Simulation summary

Compound & Symmetry & Theory & Remark & Magnetic moment [μB per formula unit] \\
\hline
BaSrTc2O6 & P4/mmm & r2SCAN & - & 0.00 \\
L10 NiPt & - & LDA & - & 0.57 \\
Li$_{4}$Cd$_{2}$Sn$_{2}$SeS$_{7}$ & P1 & r2SCAN+rVV10 & - & 0.00 \\
Mn$_6$YSi$_4$Ge$_2$ & P6/mmm & r2SCAN & another spin order may be lower & 12.42 \\
LaOS & Cmce & r2SCAN & - & 0.00 \\
UAuSn & P6$_{3}$/mmc & HSE06 & other calculations of this phase find no net moment & 2.96 \\
HfSbTe & Immm & r2SCAN+rVV10 & - & 0.00 \\
Cs$_{2}$MnF$_{6}$ & Fm$\bar{3}$m & PBEsol & - & 3.00 \\
FePtPdNi & Cmmm & LAK & another spin order may be lower & 4.63 \\
U$_{2}$Pt$_{5}$In$_{4}$ & P$\bar{3}$m1 & r2SCAN & - & 0.00 \\
Hf$_{2}$Ru$_{2}$VN$_{5}$ & I4/mmm & PBEsol & doubtful; another spin order may be lower & 0.86 \\
normal spinel MgIn$_{2}$S$_{4}$ & - & r2SCAN+rVV10 & - & 0.00 \\